{"compound": "finnemanite (Pb5As3O9Cl)", "system": "XPS As 3d5/2 signal", "method": "hybrid DFT (HSE06)", "binding energy from the valence band top [eV]": 41.11}
{"compound": "orthorhombic MgPdZn", "space_group": "#63", "method": "DFT (r2SCAN)", "shear modulus [GPa]": 41.1, "Young's modulus [GPa]": 109, "Poisson ratio": 0.32, "density [g/cm³]": 7.13, "hydrostatic bulk modulus [GPa]": 101, "universal anisotropy index": 2.8}